Calculated properties

PbNiLu (P63mc, #186) by r²SCAN-L (remark: doubtful: it includes the strain energy of another functional's geometry) → formation energy -0.3 eV per atom
ordered Sn0.5Ge0.4375Si0.0625 (P3m1, #156), neutral native tin interstitial, 48-atom cell, from the pure elements by optB88-vdW (remark: doubtful: it includes the strain energy of another functional's geometry) → formation energy 1.4 eV
Sn6PtPdSr2 (Amm2, #38) by optB88-vdW → average DOS within approximately ±0.2 eV of the Fermi level 0.368 states/eV per atom
CoNbP (Pnma, #62) by r2SCAN → net magnetic moment μ 0.3 μB per atom
RuCoN2 (I-42d, #122) by r2SCAN → ρ 7.39 g cm⁻³, energy relative to competing phases 131 meV/atom, cohesive energy 5.03 eV per atom, density of states at the Fermi level 0.45 per eV per atom
ordered Cd0.5Zn0.5Se (R3m, #160), (11-20)-oriented surface, 10.3 Å film by PBEsol → surface electron affinity 4.3 eV
VZnFrF6 (Imma, #74) by r²SCAN+U → electric field gradient (EFG) V_zz at vanadium nuclei -8.58 ×10²¹ V/m², V-site field-gradient asymmetry parameter 0.10, magnitude of e²qQ/h at the V site 10.8 MHz, V NQR frequency ν_NQR (highest line) 2.31 MHz
SnMgNa2Br6 (R3, #146) by r2SCAN → atomic volume 30 Å³/atom
CdNa2K2P2 (R-3m, #166) by r2SCAN → net magnetic moment μ 0.0 μB per atom
Pt2PdMg3Sc3 (P-62m, #189) by r2SCAN → ω_p 3.16 eV, RMS Fermi velocity 2.74 ×10⁵ m/s, resistivity–mean free path product (ρλ) 15.9 ×10⁻¹⁶ Ω m², lowest plasma frequency ω_p 2.52 eV, largest principal value of ω_p 4.15 eV, ρλ product along the best axis 8.83 ×10⁻¹⁶ Ω m²
Nb3TiS6 (P6322, #182) by r2SCAN (remark: the magnetic order is undecided) → largest atom-resolved magnetic moment 0.78 Bohr magnetons, net magnetization 0.06 T, magnitude of the spin polarisation P at the Fermi energy 74 %, FM stabilisation energy against the most favourable competing order 2 meV per magnetic atom
LaCoN3 (P-1) by r2SCAN → electric field gradient (EFG) V_zz at lanthanum nuclei -10.2 ×10²¹ V/m², La-site field-gradient asymmetry parameter 0.95, magnitude of e²qQ/h at the La site 50.6 MHz, La NQR frequency ν_NQR (highest line) 9.79 MHz, electric field gradient (EFG) V_zz at cobalt nuclei 4.68 ×10²¹ V/m², Co-site field-gradient asymmetry parameter 0.93
CuCa2F6 (Cmce, #64) by r2SCAN → root-mean-square displacement of Ca along one axis at 0 K 0.047 Å, root-mean-square displacement of Cu along one axis at 0 K 0.043 Å, root-mean-square displacement of F along one axis at 0 K 0.063 Å
In0.1875Al0.625Ga0.1875As/MgS0.875Te0.125 on In0.5Ga0.5P(110) by HSE06 with spin–orbit coupling → valence band discontinuity ΔE_v (positive if higher in the first layer) 1.458 eV, computed energy gap of the first layer 1.768 eV, computed energy gap of the second layer 3.444 eV
IrHF6 (C2/m, #12) by r²SCAN+rVV10 → average on-site plus induced spin moment μ_s per Ir 2 Bohr magnetons
NiY2Si3 (Pmmn, #59) by r2SCAN → formation energy -0.9 eV per atom
LaCuZnP2 (P3m1) by r2SCAN → density-of-states mass of conduction electrons 1.0 m_e, conduction band effective density of states N_c at 300 K 2.6e+19 cm^-3, ΔE to next CB 1.53 eV, valence-band hole effective mass 0.38 m_e, density of states effective mass of holes 0.77 m_e, N_v at 300 K 1.7e+19 cm^-3
Bi2ZrCs2 (Ibam, #72) by r²SCAN+rVV10 → E above hull 17 meV/atom, cohesive energy 3.05 eV per atom, ρ 5.31 g cm⁻³, formation energy E_f calculated with spin–orbit coupling (SOC) -0.512 eV per atom
LaAu (Pnma) by MACE-MPA-0 (a learned potential that was trained on PBE), at its own relaxed structure and not DFT's → formation energy -0.8 eV per atom
Ba3Si4 (P42/mnm) by r2SCAN → percentage lattice strain Δa/a at 1% volume dilatation 0.37, Δc/c (%) per 1% ΔV/V 0.26
In2ZnTeSe3 (P1, #1), holmium substitutional on indium, site 1a at 0.26 0.77 0.51, in the growth that favours it most by r²SCAN+rVV10 with HSE06 band edges → energy of formation for net charge +1 with the electron chemical potential at the VBM 1.27 eV, energy of formation for net charge 0 with the electron chemical potential at the VBM 1.47 eV, energy of formation for net charge -1 with the electron chemical potential at the VBM 3.70 eV, energy of formation for net charge -2 with the electron chemical potential at the VBM 5.30 eV
NaRuO4 (sodium perruthenate) (I41/a, #88) by r2SCAN → ρ 3.88 g cm⁻³, energy relative to competing phases 11 meV/atom, cohesive energy 4.29 eV per atom
HfZnN2 (P3m1, #156) by PBEsol on HSE06 bands with spin–orbit coupling → 300 K ab-plane hole mobility μ_h 158.5 cm2/V·s, mobility of holes in the c direction at 300 K 61.32 cm2/V·s, μ_h along the stress axis at 300 K 61.32 cm2/V·s, average hole mobility perpendicular to the stress at 300 K 158.5 cm2/V·s
C22H18CuLu2N2O18 (P-1, #2) by r²SCAN+rVV10 → magnitude of e²qQ/h at the Lu site 492 MHz, Lu NQR frequency ν_NQR (highest line) 103 MHz, electric field gradient (EFG) V_zz at copper nuclei -8.51 ×10²¹ V/m², Cu-site field-gradient asymmetry parameter 0.54, magnitude of e²qQ/h at the Cu site 45.3 MHz, Cu NQR frequency ν_NQR (highest line) 23.7 MHz
GaAg2NaF8 (C2/m, #12) by r2SCAN → Weiss temperature θ_W -35 K
SiSe2 (silicon diselenide) (I-42d, #122), nickel substitutional on silicon by r²SCAN+rVV10 with HSE06 band edges → 0–0 transition energy for hole capture starting from charge state -2 1.95 eV, Franck-Condon shift d_FC for capture of a hole by a center of charge -2 0.27 eV, mean phonon energy ħω for hole capture at q = -2 32 meV, lower bound to the Huang-Rhys S factor for hole capture at a centre in charge state -2 8.4, classical barrier for nonradiative hole capture in charge state -2 2.64 eV, luminescence peak if a centre of charge -2 captures a hole radiatively 1.68 eV
Sb4Se3S3 (Pmc21) by r²SCAN+rVV10 → bulk modulus K 30 GPa
Ba2Sb2O2Se3 (C2/m, #12), hole carriers by r²SCAN with spin–orbit coupling (remark: The undoped crystal's own electrons and holes change the coefficient by 10 μV/K or more up to 10¹⁸ per cm³ at 900 K, and the second set's often at heavier doping and lower temperature too. Those values hang on the gap, and on giving electrons and holes the same relaxation time. r2SCAN usually makes a gap too narrow. HSE06 gives these bands a gap of 1.39 eV) → largest ratio of power factor to scattering time at 300 K with a thermopower of at least 100 μV/K in magnitude 10 ×10¹⁰ W/(m K² s)
K3Au3As2 (R-3m) by r²SCAN+rVV10 → density-of-states mass of conduction electrons 0.37 m_e, conduction band effective density of states N_c at 300 K 5.6e+18 cm^-3, ΔE to next CB 0.81 eV, valence-band hole effective mass 0.61 m_e, density of states effective mass of holes 1.2 m_e, N_v at 300 K 3.3e+19 cm^-3
Rb2S(110) on top of Si(110) by r²SCAN+rVV10 with HSE06 band edges → valence band discontinuity ΔE_v (positive if higher in the film) -1.85 eV, conduction band discontinuity ΔE_c (positive if higher in the film) -0.01 eV
Ag4ScY3 (P4/mmm, #123), (001)-oriented surface, terminated by Ag over Y and Ag by r2SCAN → work function 3.9 eV
FeIn2AlO6 (R3), at 300 K by r²SCAN+U → phononic part of the thermal conductivity for heat flow along the crystallographic a axis 11 W/m-K, lattice thermal conductivity along the b axis 11 W/m-K, κ_ph ∥ c 11 W/m-K